Computed values

At the HSE level, amorphous Si50Al32Mg18 oxide (remark: a learned potential made the glass) shows a calculated energy gap including band tails of 5.511 eV.

At the HSE level, melt-quenched amorphous Si28Y10.4O41.9N19.7 (remark: a learned potential made the glass) shows a calculated energy gap including band tails of 4.567 eV.